First-principles data

Within DFT-r2SCAN, CdSe3Zn2 in Cmc2_1 is found to have a volume of the conventional unit cell of 590.5 Å³, a number of atoms in the cell of 24 and a volume per atom of 24.60 Å³.
Within PBE+D3, orthorhombic YFeO3 in Pnma is found to have a unit cell volume of 224.2 Å³ and a number of atoms in the cell of 20.